compound & space group & method & result \\
\hline
WMgSr$_2$O$_6$ & #225 & DFT-PBEsol & unit-cell volume (Z = 4) 493.2 Å³ \\
Zr$_4$Hf$_2$CsAs$_4$Te$_4$ & #10 & DFT-r2SCAN & unit-cell volume (15 atoms) 423.4 Å³ \\
beta-HgS & #216 & WC & unit-cell volume 205.5 Å³; number of formula units Z 4; volume per atom 25.69 Å³ \\
Y3Sn & P63/mmc & DFT-r2SCAN & unit-cell volume (Z = 2) 229.4 Å³ \\
Ga$_2$PSb & #160 & MACE-MPA-0 (machine-learned potential) & unit-cell volume (hexagonal axes) 602.2 Å³; number of formula units Z 6 \\
IrTaTi$_2$ & #40 & BEEF-vdW & unit-cell volume (16 atoms) 260.0 Å³ \\
C$_{14}$H$_{12}$Br$_4$ & #2 & SevenNet-0+D3(BJ) (machine-learned potential) & unit-cell volume 361.3 Å³; number of atoms in the cell 30 \\
L12 Au$_3$Ni & - & HSE12s & unit-cell volume (Z = 1) 63.30 Å³ \\
AlPt$_4$Tm & #139 & DFT-PBEsol & unit-cell volume (Z = 4) 376.1 Å³ \\
VTi$_2$C & #194 & DFT-PBEsol & unit-cell volume 103.3 Å³; number of atoms in the cell 8 \\
GaZnMgAgS$_4$ & #82 & vdW-DF3-opt2 & unit-cell volume 340.6 Å³; number of atoms in the cell 16; volume per atom 21.29 Å³ \\
tetragonal Sr₂MgLi & No. 99 & DFT-PBEsol & unit-cell volume (Z = 1) 141.8 Å³ \\